## Ta4Cu3AgAl4 (#10)
HSEsol results
volume of the unit cell: 175.1 Å³
number of formula units Z: 1

## tetragonal BaWO4
DFT (PBEsol) results
conventional cell volume (24 atoms): 394.4 Å³

## Ru2GeSi (#31)
DFT-LDA results
cell volume: 109.8 Å³
number of formula units Z: 2
volume per atom: 13.73 Å³

## PbGe (#119)
MACE-MPA-0 (machine-learned potential) results
unit-cell volume (Z = 2): 104.9 Å³

## IrCoSi2 (Pmn21)
DFT (PBEsol) results
unit cell volume: 101.6 Å³
number of atoms in the cell: 8
volume per atom: 12.70 Å³

## SrCuGe (#109)
SevenNet-0 (machine-learned potential) results
conventional cell volume (12 atoms): 280.0 Å³

## TiV2CrC4 (#160)
SevenNet-l3i5 (machine-learned potential) results
unit-cell volume (hexagonal axes): 218.8 Å³
number of atoms in the cell: 24
volume per atom: 9.115 Å³

## AlW7 (Cmmm)
DFT (PBEsol) results
unit cell volume: 249.0 Å³
number of formula units Z: 2

## CaLaSe2 (#123)
DFT (r2SCAN) results
volume of the unit cell (4 atoms): 109.9 Å³

## ZrFeNi6 (P4/mmm)
r2SCAN+rVV10 results
unit cell volume (Z = 1): 93.87 Å³

## BiTe (#194)
OFR2 results
volume of the unit cell: 159.9 Å³
number of formula units Z: 2
volume per atom: 39.98 Å³

## V5Co (#65)
DFT (PBEsol) results
unit-cell volume: 147.8 Å³
number of atoms in the cell: 12

## SnTe (#62)
HSE06+D3 results
cell volume (Z = 4): 236.3 Å³

## PdPt2NiGe2 (#156)
N12 results
volume of the unit cell (Z = 1): 87.18 Å³

## HfTiN2O (#107)
HISS+SOC results
conventional cell volume (10 atoms): 154.6 Å³
volume per atom: 15.46 Å³

## Ti2IrPtCu2Al2 (#115)
DFT (r2SCAN) results
conventional cell volume: 112.8 Å³
number of atoms in the cell: 8
volume per atom: 14.10 Å³

## half-Heusler MgCuBi
DFT (r2SCAN) results
volume of the conventional unit cell: 257.3 Å³
number of atoms in the cell: 12
volume per atom: 21.44 Å³

## BaNaZn2Ge2 (#187)
MACE-MPA-0 (machine-learned potential) results
remark: doubtful: it relaxed to a cell whose proportions differ from the given one's by over 8%
volume of the conventional unit cell (Z = 1): 139.5 Å³

## GaB2P3 (Imm2)
PET-MAD-S 1.6 (machine-learned potential) results
volume of the conventional unit cell: 168.9 Å³
number of atoms in the cell: 12

## ZrSnSSe3 (#156)
PET-MAD-S 1.6+D3(BJ) (machine-learned potential) results
unit cell volume (Z = 1): 151.2 Å³
volume per atom: 25.20 Å³

## Lu2PtGe (P21/m)
DFT (r2SCAN) results
cell volume: 170.1 Å³
number of atoms in the cell: 8
volume per atom: 21.26 Å³

## SrCoAl (#129)
DFT (r2SCAN) results
cell volume: 142.7 Å³
number of atoms in the cell: 6

## La3CSb (#194)
DFT (r2SCAN) results
unit cell volume: 275.8 Å³
number of atoms in the cell: 10
volume per atom: 27.58 Å³

## IrAl5 (Pmmm)
DFT (r2SCAN) results
cell volume V: 89.39 Å³
number of atoms in the cell: 6